{"formula": "RaBiO₃", "sg": "I4/m", "xc": "AFQMC on cohesion (against r2SCAN)", "AFQMC correction to E_coh [eV atom⁻¹]": 0.02}
{"formula": "stannite Cu₂BeSnS₄", "xc": "AFQMC on cohesion (against r2SCAN)", "AFQMC correction to E_coh [eV atom⁻¹]": 0.00}
{"formula": "cubic gallium arsenide", "xc": "AFQMC on cohesion (against r2SCAN)", "AFQMC correction to E_coh [eV atom⁻¹]": 0.09}